Computed values

DFT (r2SCAN) gives the (10-10) surface of Sc3PdPt2In3 (P-62m) (ending in half a plane of ScPdIn over In) a mean in-plane tensile surface stress of 0.8 N/m.
r2SCAN+rVV10 predicts that an AgCuPSe₄(100) slab (I4̄) (terminated by Se over Se and AgCuP) has a mean in-plane tensile surface stress of 0.1 N/m.
r2SCAN+rVV10 predicts that the (10-1) surface of Sb3AsSe6 (P21/m) (ending in Se over Sb) has a mean in-plane tensile surface stress of 0.1 N/m.
r2SCAN+rVV10 predicts that an Y₂BiSb(101̄1) slab (R3̄m) (terminated by a half layer of Sb over Y) has a mean in-plane tensile surface stress of -0.1 N/m.